Calculated properties

formula, symmetry, theory, refractive index in r2SCAN, birefringence in r2SCAN
NaPF₆, "P1, No. 1", "r2SCAN, on the structure from r2SCAN+rVV10, of the electrons alone, at long wavelengths", 1.276, 0.014
Pb₂GaF₇, "P1̄, No. 2", "r2SCAN, on the structure from r2SCAN, of the electrons alone", 1.696, 0.044
ZnB2S4, I-4, "r2SCAN, on the structure from r2SCANh, of the electrons alone, at long wavelengths", 2.472, 0.033